DFT results

At the HSE level, a (101) slab of Sr₂Bi₂O₅ (strontium bismuth oxide) [P2₁/m, no. 11] (Bi-terminated, with O (out of SrO), 2 O, Bi, Sr (out of SrO), Sr and 2 O beneath, from the bulk band edges) shows a valence band maximum below the vacuum level of 6.09 eV.
According to HSE, the CrH₁₆C₈O₂Br₂(011) surface [P-1, no. 2] (H-terminated, with 2 H, C, HC (out of H₂C), HC, a half layer of H, C, H, O, H (out of H₂C) and Br beneath, from the bulk band edges) has a valence band maximum below the vacuum level of 3.50 eV.
According to HSE, the (11-20) surface of Na6MnTe4 [P63mc] (ending in Na (out of NaTe) over Te (out of NaTe) and Na, from the bulk band edges) has a valence band maximum below the vacuum level of 4.13 eV.
At the r²SCAN+U level, a (110) slab of zincochromite (ZnCr₂O₄) (terminated by a half layer of O, with a half layer of Cr, a half layer of O and ZnCrO₂ beneath, from the bulk band edges) shows a valence band maximum below the vacuum level of 6.12 eV.
According to HSE, a (10-1) slab of TiS₃ (titanium sulfide) [P2₁/m, no. 11] (terminated by a half layer of S, with Ti, a half layer of S and S beneath, from the bulk band edges) has a valence band maximum below the vacuum level of 5.61 eV.
According to r²SCAN, a (11-1) slab of LuNbO₄ (lutetium niobium oxide) [P2/c, no. 13] (O-terminated, with 2 O beneath, from the bulk band edges) has a valence band maximum below the vacuum level of 7.51 eV.
At the r²SCAN+U level, the MgCoP₄O₁₂(11-1) surface [C2/c, no. 15] (O-terminated, with Mg, O, PO₂, O, O, P₂O (out of P₂O₂) and O beneath, from the bulk band edges) shows a valence band maximum below the vacuum level of 8.02 eV.
At the HSE level, a (010) slab of RbVO₃ (rubidium vanadium oxide) [Pbcm, no. 57] (O-terminated, with Rb beneath, from the bulk band edges) shows a valence band maximum below the vacuum level of 7.50 eV.
According to HSE, the LaSi₂P₆(110) surface [Cmc2₁, no. 36] (terminated by 2 P, with SiP₂ beneath, from the bulk band edges) has a valence band maximum below the vacuum level of 5.34 eV.
At the r²SCAN+D4 level, a (20-1) slab of Ga₂AlTe₃ (gallium aluminum telluride) [C2/m, no. 12] shows a valence band maximum below the vacuum level of 5.21 eV.
At the r²SCAN level, a (20-1) slab of La₂Ti₂O₇ (lanthanum titanium oxide) [C2/m, no. 12] shows a valence band maximum below the vacuum level of 6.23 eV.
At the HSE level, a (101) slab of HoCuS₂ (holmium copper sulfide) [Pnma, no. 62] (S-terminated, with Cu beneath, from the bulk band edges) (remark: 4f levels left out) shows a valence band maximum below the vacuum level of 6.11 eV.